DFT results

Formula & Space group & Method & Remark & Result \\
\hline
cubic Rh$_{3}$Cr & Pm$\bar{3}$m, cubic & optB88-vdW+SOC & other calculations of this phase find no net moment & total spin moment per formula unit 1.21 μB \\
tetragonal TlAg$_{6}$Po$_{4}$ & I4/mmm, tetragonal & DFT-r2SCAN & - & magnetic moment per formula unit 0.00 μB \\
VO2At & Cmcm & r2SCAN+D3(BJ) & another spin order may be lower & total spin moment 0.95 μB/formula unit \\
monoclinic RuSi$_{2}$O$_{6}$ & C2, monoclinic & DFT-r2SCAN & - & net magnetic moment per formula unit 0.00 μB \\
TiVRu & P3m1 & DFT-r2SCAN & - & net moment 0.00 μB per formula unit \\
tetragonal Zn$_{7}$CaBa$_{8}$As$_{8}$F$_{8}$ & I$\bar{4}$m2, tetragonal & DFT-PBEsol & - & net magnetic moment 0.00 μB per formula unit \\
orthorhombic AlNiAuMn & Pmmm, orthorhombic & DFT-r2SCAN & not the ground state; doubtful: it relaxed to a cell whose proportions differ from the given one's by over 8% & total spin moment per formula unit 4.52 μB \\
monoclinic ThAl$_{2}$CaO$_{6}$ & P2$_{1}$/m, monoclinic & DFT-HSE06 & - & magnetic moment 0.00 μB per formula unit \\